Ga6 Li1 Ti1 (113) (P4/mmm) was studied in DFT-r2SCAN, where its surface energy equals 0.74 J/m2. Within BEEF-vdW, Bi1 Pt2 Y2 (100) (P4/mbm) (7.9 Å film) (remark: doubtful: it includes the strain energy of another functional's geometry) is found to have a surface energy of 1.14 J/m2. Within SG4, the (110) surface of Mg2NbPd3 (P4/mmm) (8.2 Å film) (remark: doubtful: it includes the strain energy of another functional's geometry) is found to have a surface energy of 1.70 J/m2. Ge6 Sn1 (02-21) (R-3) was studied in r2SCAN+rVV10, where its surface energy equals 1.18 J/m2. B1 Co2 Ta1 (010) (P2_1/c) (2 Co termination above TaB) was studied in DFT-r2SCAN, where its surface energy equals 3.39 J/m2. Within DFT-r2SCAN, Cs7 S12 Sc4 V1 (11-20) (P3m1) is found to have a surface energy of 0.23 J/m2. B4 Cs5 O12 Sc2 Tl1 (001) (P-1) was studied in DFT-r2SCAN, where its surface energy equals 0.17 J/m2. As4 Ga4 In1 Sb1 (100) (Imm2) (4.1 Å film) was studied in DFT-PBEsol, where its surface energy equals 0.51 J/m2. Within DFT-r2SCAN, Mo1 V1 (201) (Cmmm) is found to have a surface energy of 3.23 J/m2. The (150) surface of Ga2O3 (Immm) was studied in DFT-r2SCAN, where its surface energy equals 1.13 J/m2. Al6 Ba5 O14 (111) (Cmc2_1) was studied in DFT-r2SCAN, where its surface energy equals 0.84 J/m2. Co7 Ir3 (110) (Amm2) was studied in DFT-r2SCAN, where its surface energy equals 2.53 J/m2. Within r2SCAN+D3(BJ), the (100) surface of PdAl3 (Pnma) (6.7 Å film) is found to have a surface energy of 1.41 J/m2. Within DFT-r2SCAN, the (110) surface of Heusler Ni2HfAl (Fm-3m) (ending in Ni2HfAl over Ni2HfAl) is found to have a surface energy of 1.90 J/m2. The (01-11) surface of V2C (P-3m1) (ending in V over C) was studied in DFT-r2SCAN, where its surface energy equals 2.65 J/m2. Al5 B1 O5 (10-11) (P3) was studied in DFT-r2SCAN (remark: may be polar), where its surface energy equals 1.59 J/m2.